Ac4Ir3 [I-43d]; r²SCAN; conventional cell volume (Z = 4): 804.2 Å³
LiAuCl2 [I222, No. 23]; HSE06; volume of the conventional unit cell (Z = 4): 408.5 Å³
Ta3Nb2Ru [C2/m, No. 12]; r²SCAN; unit cell volume (Z = 2): 206.0 Å³; volume per atom: 17.17 Å³
Ti3Sn [Cmcm, No. 63]; HSE06; conventional cell volume (16 atoms): 281.6 Å³
Li2CdSiO4 [Pmn21, No. 31]; MACE-MPA-0 (machine-learned potential); volume of the unit cell (Z = 2): 186.0 Å³; volume per atom: 11.62 Å³
Ba3Mo2O8 [C2, No. 5]; r2SCAN+U; unit cell volume: 439.4 Å³; number of formula units Z: 2; volume per atom: 16.90 Å³
LiBa2O6I [Fm-3m, No. 225]; HSE06; volume of the conventional unit cell (Z = 4): 547.8 Å³
Hg2AsI [P3m1, No. 156]; SevenNet-0 (machine-learned potential); unit cell volume (4 atoms): 122.5 Å³